Computed values

Au2Gd2Sn(201) surface [P4/mbm, No. 127], terminated by Au over Gd / DFT (r2SCAN) / mean tensile surface stress (τ11 + τ22)/2: 0.7 N/m
Ti2ON [P4/mmm] / DFT (r2SCAN) / density of states at the Fermi level: 0.52 per eV per atom
CaAu2 [Imma], (011) surface, ending in Au over CaAu / DFT (r2SCAN) / E_surf: 0.7 J/m2
FeGeMoO6 [P42nm, No. 102] / r²SCAN+U / magnetic moment: 0.0 μB per atom
Li4O5Se [I4/m, No. 87] / diffusion Monte Carlo on cohesion (with LDA's fixed nodes, against r²SCAN) / DMC correction to the cohesive energy: -0.01 eV atom⁻¹
Br2CsFGe [Cm, No. 8] / r²SCAN+rVV10 / electron DOS mass mde: 0.98 m0 / effective DOS Nc (T = 300 K): 2.4e+19 cm⁻³ / energy separation to the next conduction band: 0.04 eV / hole eff. mass: 0.31 m0 / m*_DOS,h: 0.44 m0 / valence band effective density of states Nv at 300 K: 7.3e+18 cm⁻³
Bi2O5Rb4 [Cm, No. 8] / r²SCAN shifted to the HSE06 gap / refractive index n (λ → ∞): 1.81 / high-frequency dielectric constant: 3.29 / real refractive index (589 nm): 1.87 / long-wavelength birefringence: 0.075 / birefringence at 589 nm: 0.087 / constringence: 19
Ca2Hf3O8 [C2/m, No. 12] / the RPA on formation and cohesion (on r²SCAN's orbitals) / RPA cohesive energy: 6.83 eV atom⁻¹ / energy of formation from the elements within the RPA: -3.61 eV atom⁻¹
Li5Pd [P-62m], on the lattice of Mg5Pd / HSE03 / softest optical mode frequency at q = 0 (negative if unstable): 68.02 cm^-1
AlH8N4Rb [P4/n, No. 85] / r²SCAN+rVV10 / elastic modulus c16: 4.9 GPa
CaMgMnN2 [P3m1, No. 156] / DFT (r2SCAN) / bulk elastic modulus: 115 GPa
Ga2SnSb [I-42d] / r²SCAN+rVV10 / imaginary part of the dielectric constant due to interband transitions at 0.5 eV: 22 / imaginary part of the dielectric constant due to interband transitions at 0.75 eV: 14 / imaginary part of the dielectric constant due to interband transitions at 1 eV: 14 / imaginary part of the dielectric constant due to interband transitions at 1.25 eV: 11 / imaginary part of the dielectric constant due to interband transitions at 1.5 eV: 5.5 / imaginary part of the dielectric constant due to interband transitions at 2 eV: 6.8